Simulation summary

r²SCAN run on orthorhombic CdIrLa (No. 63) finished: mean Bader charge on lanthanum atoms = 1.47 e, mean Bader charge on iridium atoms = -1.24 e, mean Bader charge on cadmium atoms = -0.23 e
r²SCAN run on monoclinic Re₂Rb₅N₆ (No. 15) finished: mean Bader charge on rubidium atoms = 0.82 e, mean Bader charge on rhenium atoms = 2.03 e, mean Bader charge on nitrogen atoms = -1.36 e
r²SCAN run on monoclinic MnCrP₂ (No. 11) finished: mean Bader charge on chromium atoms = 1.03 e, mean Bader charge on manganese atoms = 0.94 e, mean Bader charge on phosphorus atoms = -0.99 e
r²SCAN run on orthorhombic Cu₄Hf₂ScGe₄ (No. 71) finished: mean Bader charge on scandium atoms = 1.54 e, mean Bader charge on hafnium atoms = 1.58 e, mean Bader charge on copper atoms = -0.26 e, mean Bader charge on germanium atoms = -0.91 e
r²SCAN run on Ti4Fe2O (Fd-3m) finished: mean Bader charge on titanium atoms = 1.17 e, mean Bader charge on iron atoms = -1.61 e, mean Bader charge on oxygen atoms = -1.47 e
r²SCAN+rVV10 run on monoclinic Sn₃CaS₄ (No. 6) finished: mean Bader charge on calcium atoms = 1.54 e, mean Bader charge on tin atoms = 1.02 e, mean Bader charge on sulfur atoms = -1.15 e
r²SCAN run on orthorhombic Cu₂PdSc₆ (No. 71) finished: mean Bader charge on scandium atoms = 1.11 e, mean Bader charge on palladium atoms = -2.92 e, mean Bader charge on copper atoms = -1.88 e
r²SCAN run on Rh2Pt (Immm) finished: mean Bader charge on rhodium atoms = 0.12 e, mean Bader charge on platinum atoms = -0.25 e
r²SCAN+rVV10 run on Sr5SbP2 (I4/mcm) finished: mean Bader charge on strontium atoms = 1.31 e, mean Bader charge on antimony atoms = -2.12 e, mean Bader charge on phosphorus atoms = -2.04 e
r²SCAN+rVV10 run on monoclinic Hf₂NaTe₄ (No. 10) finished: mean Bader charge on sodium atoms = 0.85 e, mean Bader charge on hafnium atoms = 1.76 e, mean Bader charge on tellurium atoms = -1.09 e
r²SCAN+rVV10 run on Mg3HgTe4 (P-43m) finished: mean Bader charge on magnesium atoms = 1.60 e, mean Bader charge on mercury atoms = 0.20 e, mean Bader charge on tellurium atoms = -1.25 e
r²SCAN run on orthorhombic Pt₄PdMn₅ (No. 47) finished: mean Bader charge on manganese atoms = 0.92 e, mean Bader charge on palladium atoms = -0.68 e, mean Bader charge on platinum atoms = -0.98 e
r²SCAN run on tetragonal TiZrSb (No. 129) finished: mean Bader charge on zirconium atoms = 1.19 e, mean Bader charge on titanium atoms = 0.75 e, mean Bader charge on antimony atoms = -1.93 e
r²SCAN run on monoclinic TaRuSr₂O₆ (No. 12) finished: mean Bader charge on strontium atoms = 1.64 e, mean Bader charge on ruthenium atoms = 1.60 e, mean Bader charge on tantalum atoms = 2.91 e, mean Bader charge on oxygen atoms = -1.30 e
r²SCAN run on Sc2Au7Zn12 (P-3) finished: mean Bader charge on scandium atoms = 1.65 e, mean Bader charge on gold atoms = -1.10 e, mean Bader charge on zinc atoms = 0.37 e
r²SCAN+U+rVV10 run on Rb2CuBrCl3 (Aea2) finished: mean Bader charge on rubidium atoms = 0.86 e, mean Bader charge on copper atoms = 0.97 e, mean Bader charge on bromine atoms = -0.66 e, mean Bader charge on chlorine atoms = -0.68 e